Crystal; Symmetry; Theory; Result
K2MgCl2Br2; No. 139; PET-OMat-S (machine-learned potential); "unit cell volume (Z = 2) 421.8 Å³; volume per atom 30.13 Å³"
B4N3P; No. 38; r2SCAN0; unit cell volume (Z = 2) 115.6 Å³
ScSn2N3; No. 164; HSE03; unit cell volume (6 atoms) 78.85 Å³
AgC2N3; P21/m; r2SCAN+rVV10; "unit cell volume 160.4 Å³; number of atoms in the cell 12"
Ag3ICl2; No. 63; DFT-PBEsol; "unit-cell volume 545.8 Å³; number of formula units Z 4"
Co3B; I-4; DFT-r2SCAN; volume of the unit cell (Z = 8) 293.8 Å³
TaWZr2C4; Pmm2; DFT-PBEsol; "cell volume V (8 atoms) 95.29 Å³; volume per atom 11.91 Å³"
C16H10CuN12; No. 2; r2SCAN+rVV10; unit-cell volume (Z = 2) 815.1 Å³